{"formula": "stannite CuZn2GaSe4", "xc": "Boltzmann equation in r2SCAN+rVV10", "share of the lattice thermal conductivity that is tunnelling between modes at 300 K by the Boltzmann equation in r2SCAN [%]": 1.72, "ratio of the best direction's lattice thermal conductivity to the worst's at 300 K by the Boltzmann equation in r2SCAN": 1.08, "lattice thermal conductivity in its worst direction at 300 K by the Boltzmann equation in r2SCAN [W/(m K)]": 10.02, "mean width of the phonons, as a share of their frequency, at 300 K by the Boltzmann equation in r2SCAN [%]": 1.39, "mean lattice thermal conductivity at 300 K by the Boltzmann equation in r2SCAN [W/(m K)]": 10.30}
{"formula": "orthorhombic CdSnAsP", "sg": "No. 24", "xc": "Boltzmann equation in r2SCAN", "share of the lattice thermal conductivity that is tunnelling between modes at 300 K by the Boltzmann equation in r2SCAN [%]": 0.51, "ratio of the best direction's lattice thermal conductivity to the worst's at 300 K by the Boltzmann equation in r2SCAN": 1.05, "lattice thermal conductivity in its worst direction at 300 K by the Boltzmann equation in r2SCAN [W/(m K)]": 11.09, "mean width of the phonons, as a share of their frequency, at 300 K by the Boltzmann equation in r2SCAN [%]": 1.05, "mean lattice thermal conductivity in r2SCAN at 300 K [W/(m K)]": 11.3}
{"formula": "CuAlGeTe4", "sg": "I-4", "xc": "Boltzmann equation in r2SCAN", "share of the lattice thermal conductivity that is tunnelling between modes at 300 K by the Boltzmann equation in r2SCAN [%]": 0.78, "ratio of the best direction's lattice thermal conductivity to the worst's at 300 K by the Boltzmann equation in r2SCAN": 1.03, "lattice thermal conductivity in its worst direction at 300 K by the Boltzmann equation in r2SCAN [W/(m K)]": 5.14, "mean width of the phonons, as a share of their frequency, at 300 K by the Boltzmann equation in r2SCAN [%]": 1.60, "mean lattice thermal conductivity at 300 K by the Boltzmann equation in r2SCAN [W/(m K)]": 5.25, "mean lattice thermal conductivity in r2SCAN at 300 K in grains of 20 nm [W/(m K)]": 1.4}
{"formula": "orthorhombic Er2TeS2", "sg": "No. 71", "xc": "Boltzmann equation in r2SCAN+rVV10", "share of the lattice thermal conductivity that is tunnelling between modes at 300 K by the Boltzmann equation in r2SCAN [%]": 1.92, "ratio of the best direction's lattice thermal conductivity to the worst's at 300 K by the Boltzmann equation in r2SCAN": 1.93, "lattice thermal conductivity in its worst direction at 300 K by the Boltzmann equation in r2SCAN [W/(m K)]": 2.65, "mean width of the phonons, as a share of their frequency, at 300 K by the Boltzmann equation in r2SCAN [%]": 4.75, "mean lattice thermal conductivity at 300 K by the Boltzmann equation in r2SCAN [W/(m K)]": 4.18, "mean lattice thermal conductivity in r2SCAN with dispersion forces at 300 K in grains of 20 nm [W/(m K)]": 1.93}
{"formula": "Mg3WN4", "sg": "Pmn21", "xc": "Boltzmann equation in r2SCAN", "share of the lattice thermal conductivity that is tunnelling between modes at 300 K by the Boltzmann equation in r2SCAN [%]": 0.63, "ratio of the best direction's lattice thermal conductivity to the worst's at 300 K by the Boltzmann equation in r2SCAN": 1.32, "lattice thermal conductivity in its worst direction at 300 K by the Boltzmann equation in r2SCAN [W/(m K)]": 31.68, "mean width of the phonons, as a share of their frequency, at 300 K by the Boltzmann equation in r2SCAN [%]": 0.66, "mean lattice thermal conductivity in r2SCAN at 300 K [W/(m K)]": 37.4}
{"formula": "orthorhombic CaF2", "sg": "No. 62", "xc": "Boltzmann equation in r2SCAN", "share of the lattice thermal conductivity that is tunnelling between modes at 300 K by the Boltzmann equation in r2SCAN [%]": 23.42, "ratio of the best direction's lattice thermal conductivity to the worst's at 300 K by the Boltzmann equation in r2SCAN": 1.07, "lattice thermal conductivity in its worst direction at 300 K by the Boltzmann equation in r2SCAN [W/(m K)]": 2.72, "mean width of the phonons, as a share of their frequency, at 300 K by the Boltzmann equation in r2SCAN [%]": 4.57, "mean lattice thermal conductivity at 300 K by the Boltzmann equation in r2SCAN [W/(m K)]": 2.83, "mean lattice thermal conductivity in r2SCAN at 300 K in grains of 20 nm [W/(m K)]": 2.21, "observed": "CaF2 (Fm-3m): thermal conductivity = 9.7 W/(m K) (Kodak Irtran 3)"}
{"formula": "tetragonal Cu2BeSiTe4", "sg": "No. 121", "xc": "Boltzmann equation in r2SCAN+rVV10", "share of the lattice thermal conductivity that is tunnelling between modes at 300 K by the Boltzmann equation in r2SCAN [%]": 0.53, "ratio of the best direction's lattice thermal conductivity to the worst's at 300 K by the Boltzmann equation in r2SCAN": 1.29, "lattice thermal conductivity in its worst direction at 300 K by the Boltzmann equation in r2SCAN [W/(m K)]": 12.27, "mean width of the phonons, as a share of their frequency, at 300 K by the Boltzmann equation in r2SCAN [%]": 0.86, "mean lattice thermal conductivity at 300 K by the Boltzmann equation in r2SCAN [W/(m K)]": 14.64}